Calculated properties

Cr(110)/ZrSiO₄(100) interface
functional: r2SCAN+rVV10
remark: this method failed a lab check: a work of adhesion's change between two substrates
interfacial work of separation: 1.42 J/m²
adhesion energy Wad (capped at twice the metal's surface energy): 1.42 J/m²
Young–Dupré contact angle: 123 °

tetragonal FePt₃Zn₂ (P4/mmm, no. 123)
functional: DFT-r2SCAN
Fe magnetic moment: 3.41 Bohr magnetons

orthorhombic CaPtGe₂ (Immm, no. 71), p-type conduction
functional: HSE06 with spin–orbit coupling
thermopower S with 1e+18 carriers/cm³ at 900 K: -9 uV/K
thermopower S with 1e+19 carriers/cm³ at 900 K: -9 uV/K
thermopower S with 1e+20 carriers/cm³ at 900 K: -10 uV/K
thermopower S with 1e+21 carriers/cm³ at 900 K: -13 uV/K

tetragonal RhSbO₄ (I4₁md, no. 109)
functional: DFT-r2SCAN
Rh 4d electron count per atom (filled states): 7.2
occupied Rh 4d band centre relative to the VBM: -2.71 eV
Sb 5s electron count per atom (filled states): 0.7
occupied Sb 5s band centre relative to the VBM: -9.98 eV
Sb 5p electron count per atom (filled states): 1.1
occupied Sb 5p band centre relative to the VBM: -6.98 eV

perovskite RbMnF₃, T/K = 300
functional: r2SCAN+U
median heat-carrier MFP: 2.8 nm
median velocity of the phonons responsible for heat conduction: 2.4 km/s
median phonon scattering time for heat-carrying modes: 1.2 ps

hexagonal ZrTa₂GaC₂ (P6₃/mmc, no. 194)
functional: DFT-r2SCAN
mean atomic volume: 13.8 Å³/atom

CuAu-type In₀.₅Ga₀.₅P, Ti dopant on an In site
functional: r2SCAN, against HSE06's band edges
donor CTL below the CB minimum: 1.04 eV
acceptor level above the VBM: 1.57 eV
ionization energy of the deepest defect level, measured from the nearer band edge: 0.71 eV

ReTe2 (P-1)
functional: vdW-DF-cx
mass density: 9.68 g/cm^3
lab value: ReTe2 (orthorhombic, Pbca): density 9.712 g/cm³ (calculated from lattice constants)